BaMg3Ga2Ge2O10Cl2 (space group C2), carriers: electrons / DFT-HSE06 / HSE06 electron effective mass along the lightest direction 0.36 m₀ / maximum eigenvalue of the electron effective mass tensor at the HSE06 level 0.41 m₀ / assured electron density-of-states effective mass (HSE06) 0.37 m₀ / n-type Fermi surface complexity factor Nv*K* from HSE06 1 / assured electron complexity factor (HSE06) 1 / HSE06 minimum direct CB1–CB2 splitting near the CBM 1.43 eV